Simulation summary

Within r²SCAN, Sc₈C₃N [#166] is found to have a ρph(300 K) along the best-conducting direction (r2SCAN, SOC-corrected where applicable) of 21.90 μΩ-cm.

CaAg₄Al [#65] was studied in r²SCAN, where its ρph(300 K) along the best-conducting direction (r2SCAN, SOC-corrected where applicable) equals 7.75 μΩ-cm.

Within r²SCAN, YNiC₂ [#38] is found to have a ρph(300 K) along the best-conducting direction (r2SCAN, SOC-corrected where applicable) of 34.49 μΩ-cm.

Ti3VB6 [Amm2] (spin-orbit: if heavy) was studied in r²SCAN, where its ρph(300 K) along the best-conducting direction (r2SCAN, SOC-corrected where applicable) equals 10.57 μΩ-cm, its r2SCAN electrical resistivity anisotropy ratio (max/min, including any SOC correction) equals 1.98, its phonon-limited resistivity at 77 K from the Ziman formula (r2SCAN, including any spin-orbit correction) equals 0.53 μΩ-cm, its phonon-limited (1/ρ)(dρ/dT) at room temperature equals 0.517 % per K, its r2SCAN Drude scattering time τ of electrons at room temperature, including any SOC correction equals 25.5 fs and its unscreened free-carrier plasma energy (r2SCAN meta-GGA, any SOC correction included) equals 3.50 eV.